RbZn3F9 [P6/mmm, #191]; DFT (r2SCAN); distance to the convex hull: 19 meV atom⁻¹; cohesive energy: 3.29 eV per atom; total DOS at the Fermi energy: 0.36 per eV per atom; bare electronic specific heat coefficient γ: 11.0 mJ/(mol K²); density ρ: 4.17 g/cm^3
Hf2InB [P6_3/mmc, #194]; DFT (r2SCAN); distance to the convex hull: 60 meV atom⁻¹; cohesive energy: 5.84 eV per atom; total DOS at the Fermi energy: 0.48 per eV per atom; bare electronic specific heat coefficient γ: 4.56 mJ/(mol K²); density ρ: 10.55 g/cm^3; DFT+SOC formation energy: -0.516 eV per atom
FeSiP3O11 [R-3c, #167]; r²SCAN+U; constant-volume heat capacity (Cv, 50 K): 30 J/(mol K); constant-volume heat capacity (Cv, 100 K): 90 J/(mol K); constant-volume heat capacity (Cv, 200 K): 182 J/(mol K); constant-volume heat capacity (Cv, 298 K): 243 J/(mol K); constant-volume heat capacity (Cv, 600 K): 334 J/(mol K); constant-volume heat capacity (Cv, 1000 K): 373 J/(mol K)
KFeBr3 [Pnma]; r²SCAN+U+rVV10; constant-volume heat capacity (Cv, 50 K): 59.5 J/(mol K); constant-volume heat capacity (Cv, 100 K): 99.0 J/(mol K); constant-volume heat capacity (Cv, 200 K): 117.0 J/(mol K); constant-volume heat capacity (Cv, 298 K): 121.0 J/(mol K); constant-volume heat capacity (Cv, 600 K): 124.0 J/(mol K); constant-volume heat capacity (Cv, 1000 K): 124.5 J/(mol K)
Ir5InGa4 [P4/mmm]; DFT (r2SCAN); distance to the convex hull: 7 meV atom⁻¹; cohesive energy: 5.33 eV per atom; total DOS at the Fermi energy: 0.28 per eV per atom; bare electronic specific heat coefficient γ: 6.6 mJ/(mol K²); density ρ: 15.57 g/cm^3; DFT+SOC formation energy: -0.367 eV per atom
MoNi2P2 [P-3m1, #164]; PBEsol+DMFT; γ_el: 2.025 mJ/(mol K²)
CaNiGe3 [I4mm, #107]; DFT (r2SCAN); distance to the convex hull: 15 meV atom⁻¹; cohesive energy: 4.12 eV per atom; total DOS at the Fermi energy: 0.31 per eV per atom; bare electronic specific heat coefficient γ: 3.65 mJ/(mol K²); density ρ: 5.83 g/cm^3
Zr6TaRh5 [Immm, #71]; DFT (r2SCAN); distance to the convex hull: 75 meV atom⁻¹; cohesive energy: 6.43 eV per atom; total DOS at the Fermi energy: 0.76 per eV per atom; bare electronic specific heat coefficient γ: 21.6 mJ/(mol K²); density ρ: 9.58 g/cm^3; DFT+SOC formation energy: -0.652 eV per atom
TmPdBi [F-43m]; DFT (r2SCAN) (remark: 4f levels left out); distance to the convex hull: 0.0 meV atom⁻¹; total DOS at the Fermi energy: 0.008 per eV per atom; bare electronic specific heat coefficient γ: 0.054 mJ/(mol K²); density ρ: 11.1 g/cm^3; DFT+SOC formation energy: -1.002 eV per atom
Ca2Rh2Sb [C2/c, #15]; DFT (r2SCAN); distance to the convex hull: 48 meV atom⁻¹; cohesive energy: 4.28 eV per atom; total DOS at the Fermi energy: 0.25 per eV per atom; bare electronic specific heat coefficient γ: 2.95 mJ/(mol K²); density ρ: 6.18 g/cm^3; DFT+SOC formation energy: -0.761 eV per atom
Co3AgAl4 [Im-3m, #229]; PBEsol+DMFT; γ_el: 23.832 mJ/(mol K²)
La3PdSi2 [Pnma]; DFT (r2SCAN); distance to the convex hull: 1 meV atom⁻¹; cohesive energy: 5.04 eV per atom; total DOS at the Fermi energy: 0.45 per eV per atom; bare electronic specific heat coefficient γ: 6.42 mJ/(mol K²); density ρ: 5.94 g/cm^3